First-principles data

formula  space group  theory  result
Ti₃Nb₂Ga₂  R3̄m  r2SCAN  energy above the convex hull 79 meV atom⁻¹; cohesive energy per atom 4.99 eV atom⁻¹; electronic density of states at the Fermi level N(EF) 1.05 per eV per atom; unrenormalised electronic heat capacity coefficient 17.29 mJ/(mol K²); ρ 6.70 g/cm^3
MgGa₅Al  P4/mmm  r2SCAN  energy above the convex hull 100 meV atom⁻¹; cohesive energy per atom 2.75 eV atom⁻¹; electronic density of states at the Fermi level N(EF) 0.32 per eV per atom; unrenormalised electronic heat capacity coefficient 5.32 mJ/(mol K²); ρ 5.17 g/cm^3
Na₅Nd₄Si₄O₁₆F  I4̄  r2SCAN, quasi-harmonic to first order, at constant pressure, with the electrons' part, if any  CP (r²SCAN, T = 300 K) 573 J/(mol K)
Ta₃MnB₃  Cmcm  r2SCAN+DMFT at 600 K with a fixed double counting  magnetic-ion contribution to the states at the poorer edge of the DMFT gap (0 if there is no gap or a wide band sets it) 0.00 %; electronic heat capacity coefficient by DMFT 16.24 mJ/(mol K²)